DFT results

Within r²SCAN and r²SCAN+rVV10, Mg(HSeO3)2·4H2O in C2/c is found to have a static εr of 4.9.

Ti2NbSi2 in P4/mbm was studied in r2SCAN, where its phonon-limited resistivity along the most conductive direction at 300 K equals 15.38 micro-ohm cm.

Within r2SCAN, SrAuF6 in C2/m is found to have a hole eff. mass (13° from ab-plane normal) of 4.1 m_0 and a hole effective mass along b of 12 m_0.

BaYZn4 in Immm was studied in rev-vdW-DF2, where its density of states within about 0.2 eV of the Fermi energy equals 0.794 states/eV per atom.

Within r²SCAN and r²SCAN+rVV10, ScSe2 in P-1 is found to have a highest longitudinal-optic (LO) polar mode frequency of 322 cm-1.

Within r²SCAN+rVV10 with HSE06 band edges, the Im-3 IrP3(100)/P-43m Cu3TaS4(100) heterointerface is found to have a valence band step from Cu3TaS4 to IrP3 of 1.25 eV and a conduction band step from Cu3TaS4 to IrP3 of -0.901 eV.

Within r2SCAN, the (001) surface of Pd8In2Se in P4/mmm (ending in half a plane of Se over 2 Pd) is found to have a mean tensile surface stress (τ11 + τ22)/2 of 1.2 N/m.

Within r2SCAN, the Ca2Zr3O8(100) surface in C2/m is found to have a surface energy σ of 0.80 J/m^2.

non-crystalline Ga12Se53S35 (at.%) was studied in r²SCAN+rVV10 (remark: a learned potential made the glass), where its ρ equals 3.669 g/cc, its Young's modulus E equals 16.200 GPa, its mean coordination equals 2.330, its bond length averaged over all bonds equals 2.296 angstrom and its formation energy per atom (E_form) equals -0.100 eV/atom.

Within r2SCAN, Y3MgCu4 in R-3m is found to have a ρλ product along the least favorable axis of 14.6 ×10⁻¹⁶ Ω m².

Ca2CoRhSn4 in Amm2 was studied in r2SCAN, where its K0 equals 64 GPa.

Pb3SnO6 in R-3 was studied in PBEsol, where its lowest ω_opt(Γ) (< 0 if imaginary) equals 69.35 cm-1.

Within r2SCAN, RaAu2F8 in I-4 is found to have an E_form of -2.09 eV/atom.

Nb5In in P4/mmm (+1.2% biaxial strain in the (001) plane) was studied in r2SCAN, where its lowest ω_opt(Γ) (< 0 if imaginary) equals 87.84 cm-1.

IrInGa in Pnma was studied in r2SCAN, where its Fermi-level DOS projected onto Ir 5d orbitals (per eV per Ir atom) equals 0.31, its Fermi-level DOS projected onto In 5s orbitals (per eV per In atom) equals 0.054, its Fermi-level DOS projected onto In 5p orbitals (per eV per In atom) equals 0.20, its Fermi-level DOS projected onto Ga 4s orbitals (per eV per Ga atom) equals 0.029 and its Fermi-level DOS projected onto Ga 4p orbitals (per eV per Ga atom) equals 0.19.

Within r²SCAN+U, InCr2VO6 in R3 is found to have an In RMS displacement per axis at 298 K of 0.062 angstrom, a Cr RMS displacement per axis at 298 K of 0.055 angstrom, a V RMS displacement per axis at 298 K of 0.058 angstrom and an O RMS displacement per axis at 298 K of 0.068 angstrom.

Mg3Ga2S6 in R3 (temperature: 600) was studied in r2SCAN, where its κL along the highest-κ direction at 600 K (r2SCAN, BTE) equals 2.96 W/m-K, its isotopically pure average lattice thermal conductivity at 600 K (r2SCAN, BTE) equals 2.96 W/m-K, its four-phonon contribution to the total scattering rate of heat-carrying phonons at 600 K (BTE, r2SCAN) equals 14.1 %, its thermal-conductivity-weighted median phonon mean free path at 600 K from r2SCAN BTE calculations equals 40.8 nm, its κ_lat along the a axis at 600 K from the phonon Boltzmann equation in r2SCAN equals 2.96 W/m-K and its b-axis κl at T = 600 K obtained by solving the BTE with the r²SCAN functional equals 2.96 W/m-K.

wurtzite-stannite Cu2CdSiSe4 was studied in r2SCAN, where its EFG Vzz (Si) equals 0.20 ×10²¹ V/m² and its (Vxx − Vyy)/Vzz at the Si site equals 0.67.

P63/mmc MoTe2(0001) with a P-3m1 Sm2O2S(0001) overlayer was studied in r²SCAN+rVV10, where its ideal work of separation equals 0.388 J/m^2, its shortest nearest-neighbour distance across the interface equals 3.19 angstrom and its interface dipole potential equals -0.0767 eV.

Within r2SCAN, La3Pd3Si in C2/m is found to have a n(Si 3p) per atom summed over filled states of 2.9 and a silicon 3p band centre (filled states only, Fermi level at zero) of -2.79 eV.

Within LDA, L12 TiCo3 (+2.4% biaxial strain in the (110) plane, other dimensions held) is found to have a magnetic moment per atom of 0.65 μ_B/atom.

Within r²SCAN+rVV10, C14H18Cl4 in P21/c is found to have a mean C Bader volume of 9.2 Å3, a mean H Bader volume of 6.2 Å3 and a mean Cl Bader volume of 29.9 Å3.

Within r²SCAN shifted to the HSE06 gap, CdRhF5 in C2/c is found to have a direct absorption edge (α = 1 μm⁻¹) of 3.83 eV, a calculated absorption onset energy minus bandgap of 0.67 eV, a direct absorption edge (α = 10 μm⁻¹) of 4.07 eV, a direct optical absorption coefficient α at λ = 589 nm of 0.00 per μm and a η_max of an ideal 0.5 μm thick solar cell (direct transitions only) of 0.4 %.

Sc2Cu3 in Fdd2 was studied in r2SCAN, where its Im ε_inter at ħω = 0.5 eV equals 131, its Im ε_inter at ħω = 0.75 eV equals 73, its Im ε_inter at ħω = 1 eV equals 46, its Im ε_inter at ħω = 1.25 eV equals 34, its Im ε_inter at ħω = 1.5 eV equals 23 and its Im ε_inter at ħω = 2 eV equals 11.